First-principles data

r²SCAN run on Pb2OF2 [P-3m1] finished: volume of the conventional unit cell = 87.10 Å³, number of formula units Z = 1
PBEsol run on NaLi3O2 [Pn-3m] finished: volume of the conventional unit cell (12 atoms) = 119.4 Å³, volume per atom = 9.953 Å³
HSE06+D3 run on CdGaSbS [R3m] finished: volume of the conventional unit cell (hexagonal axes) = 313.3 Å³, number of formula units Z = 3, volume per atom = 26.11 Å³
r²SCAN run on PbTiS2 [R-3m] finished: volume of the conventional unit cell (hexagonal axes) = 268.6 Å³, number of formula units Z = 3
r²SCAN run on Co5SiB2 [I4/mcm] finished: volume of the conventional unit cell = 295.4 Å³, number of formula units Z = 4
PET-OMat-S (machine-learned potential) run on Hf2V2SiGe [I4mm] finished: volume of the conventional unit cell (12 atoms) = 195.9 Å³, volume per atom = 16.32 Å³
r2SCAN+rVV10 run on y-yttrium disilicate finished: volume of the conventional unit cell = 279.8 Å³, number of atoms in the cell = 22
r²SCAN run on RhCu3 [Pm-3m] finished: volume of the conventional unit cell = 48.52 Å³, number of atoms in the cell = 4, volume per atom = 12.13 Å³
HSE06 run on CsK2As [Fm-3m] finished: volume of the conventional unit cell = 577.3 Å³, number of atoms in the cell = 16
PBEsol run on AuAg [Pm-3m] finished: volume of the conventional unit cell (2 atoms) = 33.78 Å³, volume per atom = 16.89 Å³
r²SCAN run on Mg2SeS [Fmm2] finished: volume of the conventional unit cell (32 atoms) = 975.4 Å³
LDA run on RbMnTe2 [I-4m2] finished: volume of the conventional unit cell = 246.5 Å³, number of formula units Z = 2